Computed values

Within SevenNet-l3i5+D3(BJ) (machine-learned potential), Sr2LaTaO6 [R-3, no. 148] is found to have a cell volume (hexagonal axes) of 458.0 Å³, a number of atoms in the cell of 30 and a volume per atom of 15.27 Å³.
HgAlSBr [Cm, no. 8] was studied in DFT (PBEsol), where its unit cell volume equals 224.6 Å³ and its number of atoms in the cell equals 8.
MnTa3V8N6 [Cm, no. 8] was studied in DFT (r2SCAN), where its unit cell volume (Z = 2) equals 402.1 Å³.
Within HSEsol, RbNaGa2Te4 [C222, no. 21] is found to have a cell volume V of 506.1 Å³ and a number of formula units Z of 2.
Mg2Zn3SeTe4 [R3m, no. 160] was studied in DFT (PBEsol), where its conventional cell volume (hexagonal axes) equals 857.3 Å³ and its number of formula units Z equals 3.
Within optB86b-vdW, Ba3Tb2P4S16 [Pbcn, no. 60] is found to have a conventional cell volume (100 atoms) of 2455 Å³ and a volume per atom of 24.55 Å³.
SrNiO3 [R-3m, no. 166] was studied in DFT (r2SCAN), where its unit cell volume (hexagonal axes, Z = 12) equals 681.0 Å³ and its volume per atom equals 11.35 Å³.
Within PET-MAD-S 1.6 (machine-learned potential), Nb2TiTa2C5 [R3m, no. 160] is found to have a conventional cell volume (hexagonal axes, 30 atoms) of 330.0 Å³.
AsPO5 [C2/c, no. 15] was studied in DFT (r2SCAN), where its cell volume equals 297.4 Å³ and its number of formula units Z equals 4.
Within DFT (LDA), Ti2Se3Te [P3m1, no. 156] is found to have a unit-cell volume of 132.4 Å³ and a number of formula units Z of 1.
Within DFT (PBE), VNbO4 [P-421m, no. 113] is found to have a unit cell volume of 133.4 Å³ and a number of atoms in the cell of 12.
Within PET-MAD-S 1.6 (machine-learned potential), Cu2ZnBr2I2 [P1, no. 1] is found to have a conventional cell volume (Z = 1) of 197.3 Å³.
Within r²SCAN+rVV10, CsTaN2 [I-42d, no. 122] is found to have a unit cell volume of 334.7 Å³, a number of atoms in the cell of 16 and a volume per atom of 20.92 Å³.
K3Sc10S15 [C2/m, no. 12] was studied in DFT (r2SCAN), where its cell volume (56 atoms) equals 1265 Å³.
MnRhTe [F-43m, no. 216] was studied in DFT (r2SCAN), where its volume of the unit cell equals 231.1 Å³ and its number of formula units Z equals 4.
Within DFT (LDA), HgZnTe2 [Cm, no. 8] is found to have a unit cell volume of 482.0 Å³ and a number of atoms in the cell of 16.